First-principles data

Crystal & Space group & Theory & Result \\
\hline
ordered NiGe$_{0.25}$Si$_{0.75}$ & #146 & PBE & volume of the conventional unit cell (hexagonal axes) 287.5 Å³; number of atoms in the cell 24 \\
sodium hexachlorotitanate(III) (Na$_{3}$TiCl$_{6}$) & #51 & r2SCAN & volume of the unit cell (Z = 2) 481.4 Å³; volume per atom 24.07 Å³ \\